Computed values

Within HSE06 with spin-orbit coupling, CsPbH$_3$ [R3m] is found to have a band gap with spin-orbit coupling in HSE06 of 1.92 eV, a spin splitting at the valence edge in HSE06 of 273 meV, a linear coefficient of the valence edge's spin splitting in HSE06 of 1.78 eV Å, a share of Rashba's pattern in the valence edge's spins in HSE06 of 100 %, a share of the valence edge's spins on one axis in HSE06 of 50 % and an overall share of the valence edge's spins on one axis in HSE06 of 50 %.

PbSnC$_4$N$_2$H$_{16}$I$_6$ [P1] was studied in HSE06 with spin-orbit coupling, where its band gap with spin-orbit coupling in HSE06 equals 1.08 eV, its spin splitting at the valence edge in HSE06 equals 29 meV, its linear coefficient of the valence edge's spin splitting in HSE06 equals 0.79 eV Å, its share of Rashba's pattern in the valence edge's spins in HSE06 equals 80 %, its share of the valence edge's spins on one axis in HSE06 equals 75 % and its overall share of the valence edge's spins on one axis in HSE06 equals 75 %.

Within HSE06 with spin-orbit coupling, LiBiO$_2$ [Iba2] is found to have a band gap with spin-orbit coupling in HSE06 of 3.31 eV, a spin splitting at the valence edge in HSE06 of 16 meV, a spin splitting at the conduction edge in HSE06 of 24 meV, a valley splitting of the valence edge in HSE06 of 0.000 meV and an excess of the least direct gap over the band gap with spin-orbit coupling in HSE06 of 0.01 eV.